Computed values

Crystal & Space group & System & Method & Remark & Result \\
\hline
Pt₅InAs & P4/mmm & mobile electrons & r2SCAN + SOC & The undoped crystal's own electrons and holes change the coefficient by 10 μV/K or more up to 10²¹ per cm³ at 300 K, up to 10²¹ at 600 K and up to 10²¹ at 900 K, and the second set's often at heavier doping and lower temperature too. Those values hang on the overlap, and on giving electrons and holes the same relaxation time. r2SCAN can close a real gap. HSE06 gives these bands no gap & peak τ-scaled power factor σS²/τ at room temperature 1.1 ×10¹⁰ W/(m K² s); peak τ-scaled power factor σS²/τ at 600 K 5.3 ×10¹⁰ W/(m K² s); peak τ-scaled power factor σS²/τ at 900 K 10 ×10¹⁰ W/(m K² s) \\
TaV₂O₆ & Amm2 & - & r2SCAN+U & - & elastic constant C44 53.7 GPa; elastic constant C55 130 GPa; elastic constant C66 118 GPa \\
CaMg₄Pd₂ & P4₂/mnm & Sn replacing Mg (Sn(Mg)), 1 out of 16 & DFT-LDA & - & average DOS within approximately ±0.4 eV of the Fermi level 0.413 states/eV per atom \\
Ho₂Te₅O₁₃ & P-1 & - & r2SCAN+rVV10 & - & ΔH_f -1.93 eV atom⁻¹ \\
Pt5Al2Ge & Pbam & - & r²SCAN & - & ΔH_f -0.70 eV atom⁻¹ \\
La₂ScRh₄P₃ & P-4m2 & - & r²SCAN & - & Rh 4d electron count per atom (filled states) 8.3; barycentre of the filled part of the Rh 4d band referenced to the Fermi energy -3.10 eV; P 3p electron count per atom (filled states) 3.6; barycentre of the filled part of the P 3p band referenced to the Fermi energy -4.41 eV \\
Cu₂SiS₃ & Cmc2₁ & holes & HSE06 + SOC & - & max. power factor/τ (Seebeck magnitude ≥ 100 μV/K, T = 300 K) 7.1 ×10¹⁰ W/(m K² s) \\
LaPd₄In₃ & R-3m & - & r²SCAN & - & real relative permittivity (n² − k²) at 633 nm -9.1; imaginary part of the relative permittivity at 633 nm 7.6 \\
orthorhombic Sb₂S₃(100) with a cubic Gd₂O₃(110) overlayer & - & - & r2SCAN+rVV10 & - & separation work 0.63 J/m2; closest atomic contact across the interface 2.01 Å; interface dipole barrier -1.31 eV \\
MnFe₂Rh₉ & P4/mmm & - & r²SCAN & - & principal component of the electric field gradient at the manganese site -0.47 ×10²¹ V/m²; η of the EFG at Mn 0.00; abs(C_Q) for Mn 3.72 MHz; highest NQR transition frequency for Mn 1.11 MHz; principal component of the electric field gradient at the iron site -0.66 ×10²¹ V/m²; η of the EFG at Fe 0.00 \\
ScRh₆As₄ & P-6m2 & - & r²SCAN & - & CIE 1976 lightness 76; a* value 0.00; b* 2; CIELAB chroma C* 2 \\
BaSrCu2Se2F2 & P4mm & holes & r2SCAN + SOC & - & thermopower S with 1e+18 carriers/cm³ at 600 K 680 μV/K; thermopower S with 1e+19 carriers/cm³ at 600 K 482 μV/K; thermopower S with 1e+20 carriers/cm³ at 600 K 288 μV/K; thermopower S with 1e+21 carriers/cm³ at 600 K 110 μV/K \\